LaSc2O4I [P4/mmm, tetragonal] by SCAN (remark: doubtful: the cell isn't fully relaxed) → conventional cell volume 137.4 Å³, number of atoms in the cell 8
Ba2ZnSeO6 [Fm-3m, cubic] by DFT-PBE → unit cell volume (Z = 4) 531.3 Å³
NaBaAu [P-62m] by DFT-PBE → unit cell volume (Z = 3) 293.7 Å³
AlIn3Ga2As6 [P1, triclinic] by PET-OMat-S (machine-learned potential) → conventional cell volume 318.4 Å³, number of formula units Z 1
Y2SnI2 [R-3m, rhombohedral] by r²SCAN+rVV10 → unit cell volume (hexagonal axes) 525.1 Å³, number of atoms in the cell 15, volume per atom 35.01 Å³
Zr6Ge2N [P-31m, trigonal] by SevenNet-0 (machine-learned potential) → volume of the unit cell 187.8 Å³, number of formula units Z 1
NdCrTeO6 [P-31c, trigonal] by r²SCAN+U → unit-cell volume (18 atoms) 234.9 Å³
Cu5Al [P-62m] by DFT-PBEsol → volume of the unit cell (Z = 1) 70.40 Å³
Hf4PdZn [Cmmm] by DFT-HSE06 → conventional cell volume (12 atoms) 237.1 Å³
CoHf2SbTe2 [R3m] by r²SCAN+rVV10 → unit-cell volume (hexagonal axes) 455.9 Å³, number of atoms in the cell 18
LiFe2F6 [P42/mnm] by r²SCAN+rVV10 → unit cell volume (Z = 2) 194.2 Å³, volume per atom 10.79 Å³
AgI [C2/c, monoclinic] by HSE06+D3 → unit cell volume 1202 Å³, number of atoms in the cell 40
Nb2AsP [Imm2, orthorhombic] by DFT-PBE → cell volume V (8 atoms) 134.8 Å³
FePd [Pm-3m, cubic] by AM05 (remark: not the ground state) → unit cell volume (Z = 1) 26.92 Å³
Ag2CuAsS4 [I-4] by PET-OMAD-S (machine-learned potential) → cell volume (16 atoms) 324.9 Å³
Mg2Au4Sn [C2/m] by DFT-r2SCAN → volume of the conventional unit cell (28 atoms) 517.4 Å³, volume per atom 18.48 Å³